MACE-MPA-0 (machine-learned potential) predicts that MgZnCu2N (P4/mmm, #123) (remark: doubtful: it relaxed to a cell whose proportions differ from the given one's by over 8%) has a cell volume V of 66.89 Å³ and a number of formula units Z of 1.
r²SCAN+rVV10 predicts that Rb3Pu3VS8 (R-3m, #166) has a cell volume V (hexagonal axes) of 1265 Å³ and a number of formula units Z of 3.
r²SCAN+U predicts that SrNiRuO6 (P312, #149) has a volume of the unit cell of 116.3 Å³ and a number of atoms in the cell of 9.
r²SCAN gives Sr2RhCoSi2 (P-4m2, #115) a conventional cell volume (Z = 1) of 144.0 Å³ and a volume per atom of 24.00 Å³.
r²SCAN predicts that Co2PtNiAl2 (P4mm, #99) has a cell volume (Z = 1) of 72.22 Å³ and a volume per atom of 12.04 Å³.
PBEsol gives LiMg14Ga (Amm2) a conventional cell volume of 692.7 Å³, a number of atoms in the cell of 32 and a volume per atom of 21.65 Å³.
MS2 predicts that KTlBr2 (R-3m, #166) has a volume of the conventional unit cell (hexagonal axes, Z = 3) of 440.2 Å³ and a volume per atom of 36.68 Å³.
HSE06+D3 gives Hf4TiSSe9 (Cm, #8) a volume of the conventional unit cell of 739.5 Å³, a number of formula units Z of 2 and a volume per atom of 24.65 Å³.
PBEsol predicts that sphalerite-type cadmium telluride has a conventional cell volume (Z = 4) of 273.8 Å³.
TM gives FePb2 (I4/mcm, #140) a conventional cell volume (Z = 4) of 256.5 Å³ and a volume per atom of 21.37 Å³.
PBE gives HgIn (R-3m) a unit-cell volume (hexagonal axes) of 164.0 Å³ and a number of atoms in the cell of 6.
PBE gives T2-MgAl2C2 a cell volume V (Z = 1) of 58.00 Å³.
AM05 gives zinc-blende MnSe (F-43m) (remark: not the ground state) a volume of the unit cell of 201.7 Å³ and a number of formula units Z of 4.
r²SCAN+rVV10 predicts that Cd2GeSe4 (I-4, #82) has a unit cell volume of 369.9 Å³ and a number of atoms in the cell of 14.
r²SCAN gives TlRhUS3 (Cmcm, #63) a unit cell volume of 555.6 Å³ and a number of formula units Z of 4.
SevenNet-l3i5 (machine-learned potential) gives Pb2TiSnO6 (P4/mmm, #123) a cell volume V of 132.9 Å³ and a number of formula units Z of 1.
r²SCAN predicts that KNaSe (F-43m, #216) has a unit cell volume (12 atoms) of 388.2 Å³.
r²SCAN gives Sc2RhAl3 (R-3m, #166) a unit cell volume (hexagonal axes) of 307.8 Å³ and a number of formula units Z of 3.
r²SCAN predicts that L10 PdAu (P4/mmm, #123) has a unit cell volume of 32.32 Å³, a number of atoms in the cell of 2 and a volume per atom of 16.16 Å³.
r²SCAN+U predicts that KFe5Ti5F36 (P2/m, #10) has a volume of the conventional unit cell (47 atoms) of 715.3 Å³ and a volume per atom of 15.22 Å³.
r²SCAN predicts that Pb2YSbO6 (R3) has a unit cell volume (hexagonal axes) of 437.7 Å³, a number of atoms in the cell of 30 and a volume per atom of 14.59 Å³.
MACE-MPA-0 (machine-learned potential) gives MgZn3O4 (Amm2, #38) a conventional cell volume of 206.8 Å³ and a number of formula units Z of 2.
MACE-MPA-0 (machine-learned potential) gives Sr2PtAl (R3m, #160) a unit-cell volume (hexagonal axes) of 407.9 Å³ and a number of formula units Z of 3.
HSE12s predicts that CaPdSn (P21/c) has a cell volume V (Z = 4) of 293.1 Å³ and a volume per atom of 24.42 Å³.